Computed values

Q: What does r²SCAN give for hexagonal Mg14MnCu [P-6m2, no. 187]?
A: The mean Bader charge (Mg) is 0.60 e, the mean Bader charge (Mn) is -4.21 e and the mean Bader charge (Cu) is -2.62 e.

Task: estimate the r²SCAN result for rhombohedral FrRu2O8 [R-3m, no. 166].
Answer: mean Bader charge (Fr) 0.96 e, mean Bader charge (Ru) 2.34 e and mean Bader charge (O) -0.70 e

Q: What does r²SCAN give for orthorhombic LiZrPt [Cmcm, no. 63]?
A: The mean Bader charge (Li) is 0.84 e, the mean Bader charge (Zr) is 1.61 e and the mean Bader charge (Pt) is -2.44 e.

Q: What does r2SCAN+rVV10 give for rhombohedral FrCmSe2 [R-3m, no. 166]?
A: The mean Bader charge (Fr) is 0.78 e, the mean Bader charge (Cm) is 1.79 e and the mean Bader charge (Se) is -1.28 e.